Task: estimate the r²SCAN result for TlPO$_4$ (I$\bar{4}$).
Answer: unit-cell volume (Z = 2) 195.5 Å³

Task: estimate the r²SCAN result for intermetallic Y$_2$Fe$_3$Co (R$\bar{3}$m).
Answer: unit-cell volume (hexagonal axes, Z = 3) 295.7 Å³

Q: What does r²SCAN give for holmium cobalt germanide (HoCo2Ge2) (#139)?
A: The unit-cell volume is 155.8 Å³ and the number of formula units Z is 2.

Q: What does RPBE give for Au (Im$\bar{3}$m)?
A: The unit-cell volume (2 atoms) is 37.36 Å³.

Task: estimate the r²SCAN result for Sr$_2$SeS (P4/mmm).
Answer: unit-cell volume 117.2 Å³ and number of formula units Z 1

Task: estimate the r²SCAN result for magnesium copper nickel oxide (Mg$_5$CuNi$_2$O$_8$) (P4/mmm) (remark: doubtful).
Answer: unit-cell volume 147.6 Å³ and number of atoms in the cell 16

Q: What does GFN1-xTB (tight binding) give for ordered Hf$_{0.5}$Ti$_{1.5}$CN (P4/mmm)?
A: The unit-cell volume is 80.33 Å³ and the number of atoms in the cell is 8.

Q: What does r²SCAN+rVV10 give for cesium silver molybdenum sulfide (CsAgMoS$_4$) (P4/n)?
A: The unit-cell volume (Z = 2) is 384.6 Å³.

Task: estimate the r²SCAN result for Al$_2$Ge$_2$O$_7$ (C2/c).
Answer: unit-cell volume 504.2 Å³ and number of formula units Z 4

Q: What does HSE06 give for Mg7NiTa16O48 (Fmmm)?
A: The unit-cell volume is 3275 Å³, the number of atoms in the cell is 288 and the volume per atom is 11.37 Å³.

Q: What does r²SCAN give for intermetallic Nb$_4$Ru (C2/m)?
A: The unit-cell volume is 169.6 Å³ and the number of atoms in the cell is 10.

Task: estimate the r²SCAN result for MnP-type MoAs (Pnma).
Answer: unit-cell volume 130.2 Å³ and number of atoms in the cell 8

Task: estimate the r²SCAN result for intermetallic YCoIn (C2/m).
Answer: unit-cell volume (Z = 4) 246.5 Å³

Q: What does PBEsol give for yttrium copper oxide (YCuO$_3$) (R$\bar{3}$c)?
A: The unit-cell volume (hexagonal axes, Z = 6) is 315.4 Å³.

Task: estimate the SG4 result for Sn3HfO8 (C222).
Answer: unit-cell volume 331.9 Å³, number of formula units Z 2 and volume per atom 13.83 Å³

Task: estimate the r²SCAN result for ordered PbS$_{0.25}$Te$_{0.75}$ (C2/m).
Answer: unit-cell volume (16 atoms) 521.9 Å³